DFT results

GGA-PBEsol gives monoclinic K2SCl6 in C2/m a lowest Γ-point phonon frequency excluding acoustic modes (imaginary reported as negative) of 12.61 1/cm, a mean high-frequency relative permittivity of 3.877 and a static refractive index n(0) averaged over directions of 1.969. GGA-PBEsol gives HfSnGe2O8 in Cmmm a lowest Γ-point phonon frequency excluding acoustic modes (imaginary reported as negative) of 83.26 1/cm, a mean high-frequency relative permittivity of 4.699 and a static refractive index n(0) averaged over directions of 2.168. r²SCAN predicts that cubic Ba2AlVO6 in Fm-3m has a lowest Γ-point phonon frequency excluding acoustic modes (imaginary reported as negative) of 149.2 1/cm. r²SCAN gives trigonal MgBe2P2 in P-3m1 (on the lattice of MgBe2As2) a lowest Γ-point phonon frequency excluding acoustic modes (imaginary reported as negative) of 139.5 1/cm. HSE predicts that SrMn2As2 in P-3m1 (on the lattice of SrMn2P2) (remark: doubtful: it relaxed to a cell whose proportions differ from the given one's by over 8%) has a lowest Γ-point phonon frequency excluding acoustic modes (imaginary reported as negative) of 99.26 1/cm. r²SCAN predicts that Sc2ZnAl in P4/mmm (+3% biaxial strain in the (110) plane) has a lowest Γ-point phonon frequency excluding acoustic modes (imaginary reported as negative) of 139.9 1/cm. CHGNet 0.3.0 (machine-learned potential) gives tetragonal ordered ZnS0.75Se0.25 in P-4m2 a lowest Γ-point phonon frequency excluding acoustic modes (imaginary reported as negative) of 41.77 1/cm. optPBE-vdW predicts that tetragonal SrAu2Si2 in I4/mmm (on the lattice of LaAu2Si2) has a lowest Γ-point phonon frequency excluding acoustic modes (imaginary reported as negative) of 47.02 1/cm. r²SCAN gives orthorhombic AgInC4P2N2 in Cmm2 a lowest Γ-point phonon frequency excluding acoustic modes (imaginary reported as negative) of -30.18 1/cm, a mean high-frequency relative permittivity of 2.594 and a static refractive index n(0) averaged over directions of 1.611. PET-OMat-S (machine-learned potential) gives hexagonal TaRhCo in P63/mmc a lowest Γ-point phonon frequency excluding acoustic modes (imaginary reported as negative) of 84.86 1/cm. MACE-MPA-0 (machine-learned potential) gives orthorhombic Ag5Au in Pmmm a lowest Γ-point phonon frequency excluding acoustic modes (imaginary reported as negative) of 41.53 1/cm. r²SCAN predicts that tetragonal MgMnP in P4/nmm has a lowest Γ-point phonon frequency excluding acoustic modes (imaginary reported as negative) of 192.1 1/cm. rVV10 predicts that trigonal HfV2S4Se2 in P-3m1 (on the lattice of TiV2S4Se2) has a lowest Γ-point phonon frequency excluding acoustic modes (imaginary reported as negative) of 27.62 1/cm. GGA-PBEsol gives Nb3B4 in Immm (-2.4% biaxial strain in the (100) plane, other dimensions held) a lowest Γ-point phonon frequency excluding acoustic modes (imaginary reported as negative) of 210.0 1/cm. HISS predicts that L12 Ni3Sn (+1.6% uniaxial strain along [001]) has a lowest Γ-point phonon frequency excluding acoustic modes (imaginary reported as negative) of 141.6 1/cm. HSE predicts that hexagonal ZrO (+1.6% uniaxial strain along [1-100], other dimensions held) has a lowest Γ-point phonon frequency excluding acoustic modes (imaginary reported as negative) of 192.8 1/cm.